rev-vdW-DF2 gives Cd₂P₂Se₆ (P3̄1m) a volume of the unit cell (Z = 1) of 252.7 Å³. r²SCAN+D4 predicts that SiCl2 (Cmcm) has a volume of the unit cell (12 atoms) of 379.2 Å³ and a volume per atom of 31.60 Å³. DFT-HSE06 predicts that KCuO2 (Cmcm) has a volume of the unit cell (16 atoms) of 281.1 Å³. BEEF-vdW predicts that In₃GaP₄ (Pm3̄m) has a volume of the unit cell of 165.0 Å³ and a number of formula units Z of 1. DFT-r2SCAN gives C15 GdCo₂ a volume of the unit cell (Z = 8) of 375.1 Å³. DFT-r2SCAN gives Ti4Ru3Ga (P4/mmm) a volume of the unit cell (8 atoms) of 117.3 Å³. DFT-r2SCAN gives K2IrF6 (P-3m1) a volume of the unit cell (9 atoms) of 132.1 Å³. r²SCAN+D3(BJ) predicts that Sr₆PtAg (Amm2) has a volume of the unit cell (Z = 2) of 632.1 Å³. DFT-PBEsol predicts that Co5Pd (P-3m1) has a volume of the unit cell (Z = 1) of 67.59 Å³. DFT (LDA) gives TlAlO₂ (P6₃/mmc) a volume of the unit cell (Z = 2) of 97.34 Å³. DFT-r2SCAN predicts that Zn₃NbN₄ (P4̄3m) has a volume of the unit cell of 98.72 Å³ and a number of atoms in the cell of 8. DFT-HSE06 gives TaSi₄N₇ (P6₃mc) a volume of the unit cell (Z = 2) of 270.5 Å³. DFT-r2SCAN gives In₃PTe₃ (Cc) a volume of the unit cell (Z = 4) of 927.4 Å³. WC gives TlPbI₃ (Cmcm) a volume of the unit cell of 801.8 Å³, a number of formula units Z of 4 and a volume per atom of 40.09 Å³. revTPSS predicts that Mg₂Pd (Fd3̄m) has a volume of the unit cell (Z = 32) of 1731 Å³. DFT-r2SCAN predicts that Ba₂Au₆GaBi (C2/m) has a volume of the unit cell of 529.2 Å³, a number of formula units Z of 2 and a volume per atom of 26.46 Å³. DFT-PBEsol predicts that InAs (P4/mmm) has a volume of the unit cell of 46.29 Å³ and a number of atoms in the cell of 2. vdW-DF3-opt1 gives stannite Ag₂ZnSnS₄ a volume of the unit cell of 359.5 Å³ and a number of formula units Z of 2. revPBE+D3(BJ) predicts that SrMg2F6 (P-3m1) has a volume of the unit cell (Z = 1) of 111.5 Å³. GFN1-xTB (tight binding) predicts that zinc blende InP has a volume of the unit cell (8 atoms) of 213.3 Å³ and a volume per atom of 26.67 Å³. DFT-r2SCAN predicts that SrZnSi (P63/mmc) has a volume of the unit cell of 143.0 Å³ and a number of atoms in the cell of 6. MACE-MPA-0 (machine-learned potential) predicts that Co₂FeAl₄ (I4mm) has a volume of the unit cell of 184.1 Å³ and a number of atoms in the cell of 14. DFT-r2SCAN gives Nb₂FeCo₃ (P6₃/mmc) a volume of the unit cell (Z = 2) of 157.6 Å³ and a volume per atom of 13.13 Å³. r²SCAN+U predicts that Na2CrCl2F2 (P-1) has a volume of the unit cell (Z = 1) of 127.8 Å³. DFT-r2SCAN predicts that NaCaSb (P4/nmm) has a volume of the unit cell of 175.7 Å³ and a number of formula units Z of 2. DFT-r2SCAN gives HfTi₃C₂N₂ (Pmmm) a volume of the unit cell (8 atoms) of 83.61 Å³. r²SCAN+rVV10 gives EuOI (P4/nmm) a volume of the unit cell (6 atoms) of 146.8 Å³. mBEEF gives Y4AsSb3 (Cmmm) a volume of the unit cell (16 atoms) of 456.2 Å³. DFT-PBE predicts that LiAlTe₂ (I4̄2d) has a volume of the unit cell of 490.4 Å³ and a number of atoms in the cell of 16. DFT-r2SCAN gives Ba₃Cu₂Ga (Cmcm) a volume of the unit cell (Z = 4) of 787.7 Å³ and a volume per atom of 32.82 Å³. DFT-PBEsol predicts that SnSi7 (Amm2) has a volume of the unit cell of 346.7 Å³, a number of formula units Z of 2 and a volume per atom of 21.67 Å³. DFT-r2SCAN gives ScAl (Pm-3m) a volume of the unit cell of 1040 Å³ and a number of atoms in the cell of 54.